- AlBeK3S4 [C2]: DFT-PBE volume of the unit cell (36 atoms) 896.4 Å³
- wurtzite BN: r2SCAN+rVV10 unit cell volume (Z = 2) 23.53 Å³
- Ta3Ti2WRu6 [Imm2]: DFT-r2SCAN unit cell volume (24 atoms) 363.8 Å³
- Zn5CdS6 [R3]: Stillinger-Weber (force field) volume of the conventional unit cell (hexagonal axes, 36 atoms) 742.1 Å³
- Zn5MgS2Se2Te2 [C2]: DFT-HSE06 cell volume V (24 atoms) 585.3 Å³
- FrIO3 [R3m]: DFT-r2SCAN conventional cell volume (hexagonal axes) 325.5 Å³, number of formula units Z 3
- V2ZrBaO8 [P-3m1]: DFT-r2SCAN volume of the conventional unit cell (Z = 1) 200.8 Å³
- AlGaO3 [R3m]: DFT (LDA) (remark: doubtful: it relaxed to a cell whose proportions differ from the given one's by over 8%) unit cell volume (hexagonal axes, 15 atoms) 144.6 Å³, volume per atom 9.639 Å³
- Ni2Li3Si3 [Pn-3m]: DFT-PBE cell volume (Z = 2) 184.3 Å³, volume per atom 11.52 Å³
- Ba2Au6Tl5In [Pm]: PET-MAD-S 1.6 (machine-learned potential) cell volume V 368.3 Å³, number of atoms in the cell 14
- Al2In5Sb7 [R3m]: DFT-r2SCAN unit cell volume (hexagonal axes, 42 atoms) 1407 Å³
- Sc2AsPSe8 [C2]: HSE06+D3(BJ) cell volume 577.7 Å³, number of formula units Z 2